First-principles data

* La₂PdCuGe₂ (P6̄m2): DFT-r2SCAN shear modulus 38.9 GPa, Young's modulus E 101 GPa, ν 0.31, D_calc 7.23 g/cm3, modulus of hydrostatic compression 84.9 GPa, universal anisotropic index 0.10
* LuGa2N3 (Imm2): DFT-PBEsol v_t (polycrystal) 2.711 km/s, Debye temperature (elastic) 386.5 K